DFT results

Cu2PtBr6 in R-3 was studied in HSE06, where its calculated minimum direct energy gap equals 1.88 eV, its calculated E_g^SOC equals 1.59 eV and its calculated E_g^dir (with SOC) equals 1.88 eV.

Within r²SCAN, Li3FeN2 in Ibam is found to have a mean-field transition temperature T_MF of 2690 K, a Curie-Weiss temperature θ_CW of -3270 K, a magnon energy bandwidth of 326 meV and a maximum spin wave speed c_max of 120 km s⁻¹.

Within r2SCAN+rVV10, RbPb2Br5 in I4/mcm is found to have an E_coh of 3.13 eV atom⁻¹.

Within r²SCAN, HfP₂ in Pnma is found to have an average phonon frequency ⟨ω⟩ of 235 cm^-1, a Debye temperature θ_D from the average phonon frequency of 451 K, a max. phononic bandgap width of 28 cm^-1, a zero-point energy of 43.7 meV/atom and a specific isochoric heat capacity c_v at T = 298 K of 0.276 J/(g K).

Within r²SCAN, Y3Ag8 in C2/m is found to have a DOS at E_F of 0.52 per eV per atom.

Hf₃CuN in Cmcm was studied in r²SCAN, where its 5d orbital population per Hf atom (occupied states) equals 2.9, its mean energy of the filled hafnium 5d states measured from the Fermi level equals -2.39 eV, its 3d orbital population per Cu atom (occupied states) equals 9.6, its mean energy of the filled copper 3d states measured from the Fermi level equals -3.77 eV, its 2p orbital population per N atom (occupied states) equals 4.1 and its mean energy of the filled nitrogen 2p states measured from the Fermi level equals -5.35 eV.

A (110)-oriented surface of pyrite-type PdSb₂ (top layer a half-occupied layer of Sb, then PdSb) was studied in r²SCAN, where its specific surface energy equals 0.91 J/m^2.

Within PBEsol, SrCaPbSnO6 in Pc is found to have an average ε_∞ of 5.367 and a n_∞ (orientational average) of 2.317.

Within r2SCAN+rVV10, C₁₃H₁₀ClNO₂ in P1 is found to have a 2p orbital population per N atom (occupied states) of 3.3, a centroid of the occupied N 2p PDOS (E_VBM = 0) of -5.64 eV, a 3p orbital population per Cl atom (occupied states) of 5.1 and a centroid of the occupied Cl 3p PDOS (E_VBM = 0) of -3.45 eV.

A (011)-oriented surface of La₃Gd₅O₁₂ in I2₁2₁2₁ (top layer GdO₂, then LaGdO₂, from the bulk band edges) was studied in HSE06, where its surface electron affinity (EA) equals 0.18 eV.

Within HSE06 with spin–orbit coupling, electrons in NaAsS2 in P21/c is found to have a max. power factor/τ (Seebeck magnitude ≥ 100 μV/K, T = 300 K) of 6.0 ×10¹⁰ W/(m K² s).

Sc₆GeSi₂Se₃ in C2/m was studied in r²SCAN, where its nearest-neighbour Sc–Si distance equals 2.69 Å, its nearest-neighbour Sc–Ge distance equals 2.70 Å and its nearest-neighbour Sc–Se distance equals 2.79 Å.

Au₅Zn₃ in Cmmm was studied in r²SCAN, where its worst-axis resistivity scaling figure of merit ρ_0 × λ equals 11.6 ×10⁻¹⁶ Ω m².

Interstitial iron in t-ZrO₂ was studied in DD-RSH-CAM, where its (0/+) donor level above the valence band equals 6.35 eV and its (0/+) donor level below the conduction band equals 0.31 eV.

Ba₂MgThS₅ in Cmc2₁ was studied in r2SCAN+rVV10, where its EFG V_zz (Mg) equals 1.80 ×10²¹ V/m², its asymmetry parameter of the electric field gradient at Mg equals 0.28, its Mg quadrupolar coupling constant C_Q (absolute value) equals 8.66 MHz, its highest Mg NQR frequency equals 2.56 MHz, its EFG V_zz (Th) equals 16.3 ×10²¹ V/m² and its asymmetry parameter of the electric field gradient at Th equals 0.68.

Bi₂NiUO₈ in Cmmm was studied in r2SCAN+U, where its DOS at E_F equals 0.15 per eV per atom.